Calculated properties

r2SCAN predicts that lanthanum palladium antimonide (La3Pd4Sb4) (Immm) has a total spin moment per formula unit of 0.00 μB. r2SCAN predicts that uranium iron arsenide (UFe2As2) (I4/mmm) has a total spin moment per formula unit of 8.12 μB. r2SCAN gives the Y-Ni-Zn compound Y4Ni3Zn (Pmm2) a total spin moment per formula unit of 0.00 μB. r2SCAN predicts that lutetium zirconium tin oxide (Lu16Zr15SnO56) (Cm) has a total spin moment per formula unit of 0.00 μB. PBEsol predicts that PrOCl (P4/nmm) (remark: other calculations of this phase find no net moment) has a total spin moment per formula unit of 2.00 μB. r2SCAN gives NaGeBr3 (R-3) a total spin moment per formula unit of 0.00 μB. r2SCAN gives platinum tin sulfide (PtSnS) (Pca2_1) a total spin moment per formula unit of 0.00 μB. r2SCAN predicts that tantalum molybdenum oxide (TaMoO) (P2_1) has a total spin moment per formula unit of 0.00 μB. PBEsol predicts that the Ir-Pt-Ni compound IrPt7Ni2 (Cm) (remark: another spin order may be lower) has a total spin moment per formula unit of 2.17 μB. SCAN+rVV10 gives HfCo2Ga (Fm-3m) (remark: other calculations of this phase find no net moment) a total spin moment per formula unit of 1.03 μB. r2SCAN predicts that Ba3Sc2O5Cl2 (I4/mmm) has a total spin moment per formula unit of 0.00 μB. r2SCAN gives sodium iron titanium oxide (NaFeTi2O6) (P4mm) a total spin moment per formula unit of 0.00 μB. PBE predicts that Ti2FeCo2Ga (Cmcm) (remark: another spin order may be lower) has a total spin moment per formula unit of 2.12 μB. r2SCAN gives yttrium nickel silicide (YNiSi) (I4_1md) a total spin moment per formula unit of 0.00 μB. rev-vdW-DF2 gives cadmium indium fluoride (CdIn2F4) (I4/mmm) a total spin moment per formula unit of 0.00 μB. r2SCAN+rVV10 predicts that hafnium tin tungsten selenide (HfSnWSe6) (P2) has a total spin moment per formula unit of 0.00 μB. vdW-DF3-opt2 gives rutile NiF2 (P42/mnm) (remark: in its own antiferromagnetic order) a total spin moment per formula unit of 0.00 μB. r2SCAN+U gives O3-type Na3BiNi2O6 a total spin moment per formula unit of 0.00 μB. LDA predicts that HfVO4 (I-4m2) (remark: another spin order may be lower) has a total spin moment per formula unit of 0.88 μB. BLYP gives cubic Laves phase LaRh2 a total spin moment per formula unit of 0.00 μB. r2SCAN gives PaON (F-43m) a total spin moment per formula unit of 0.00 μB. r2SCAN predicts that CsNi2As6O18 (Cm) (remark: another spin order may be lower) has a total spin moment per formula unit of 5.00 μB. PBEsol+SOC gives HoH3O3 (P6_3/m) (remark: other calculations of this phase find no net moment) a total spin moment per formula unit of 3.88 μB. r2SCAN predicts that Mg6SiO8 (Fm-3m) has a total spin moment per formula unit of 0.00 μB. r2SCAN+rVV10 gives zinc beryllium telluride (ZnBeTe2) (I-42d) a total spin moment per formula unit of 0.00 μB. r2SCAN predicts that lanthanum indium oxide (La3In5O12) (Ia-3d) has a total spin moment per formula unit of 0.00 μB. SOGGA predicts that manganese cobalt niobium silicide (MnCoNbSi2) (I-4m2) (remark: not the ground state) has a total spin moment per formula unit of 2.43 μB. r2SCAN gives CuNb2O6 (Pbcn) a total spin moment per formula unit of 0.00 μB. PBEsol gives UHg2 (P6/mmm) (remark: other calculations of this phase find no net moment) a total spin moment per formula unit of 3.19 μB. r2SCAN+rVV10 gives CrSeCl (F-43m) a total spin moment per formula unit of 0.00 μB. N12 gives hafnium zirconium vanadium nitride (HfZr2VN4) (Cm) a total spin moment per formula unit of 0.00 μB. BEEF-vdW gives L12 VPd3 (remark: other calculations of this phase find no net moment) a total spin moment per formula unit of 1.37 μB.